r²SCAN gives NaAlSBr2 in Ima2, #46 a unit cell volume (20 atoms) of 559.4 Å³. PET-OMat-S+D3(BJ) (machine-learned potential) predicts that Li2LaSbTe3S in Pm, #6 has a volume of the unit cell of 213.7 Å³, a number of formula units Z of 1 and a volume per atom of 26.72 Å³. PET-OMat-S (machine-learned potential) predicts that Sc3B5P8 in Pm, #6 has a conventional cell volume (Z = 1) of 240.6 Å³ and a volume per atom of 15.04 Å³. PET-MAD-S 1.6 (machine-learned potential) predicts that Ca4SrO5 in I4/m has a cell volume V of 290.5 Å³, a number of formula units Z of 2 and a volume per atom of 14.53 Å³. r²SCAN predicts that Sc4Pt3Ga in R-3m, #166 has a cell volume (hexagonal axes) of 432.2 Å³, a number of formula units Z of 3 and a volume per atom of 18.01 Å³. GGA-PBE gives Si3GeSn2 in Imm2, #44 a unit cell volume (12 atoms) of 309.4 Å³ and a volume per atom of 25.78 Å³. GGA-PBEsol gives α-quartz BeF2 in P3_121, #152 a cell volume of 103.3 Å³, a number of atoms in the cell of 9 and a volume per atom of 11.48 Å³. r²SCAN predicts that BaMgTl in P6_3/mmc, #194 has a unit cell volume (12 atoms) of 413.0 Å³ and a volume per atom of 34.42 Å³. PET-OMat-S (machine-learned potential) gives Sn2Cd3SSe4 in Imm2, #44 a unit cell volume of 656.2 Å³ and a number of formula units Z of 2. r²SCAN gives Au2AgSn in R3m, #160 a unit-cell volume (hexagonal axes) of 256.2 Å³, a number of atoms in the cell of 12 and a volume per atom of 21.35 Å³. r²SCAN predicts that MgPdGa in P-6m2, #187 has a cell volume (3 atoms) of 49.08 Å³. AM05 predicts that Hg4TeO7 in F-43m has a cell volume of 842.1 Å³, a number of formula units Z of 4 and a volume per atom of 17.54 Å³.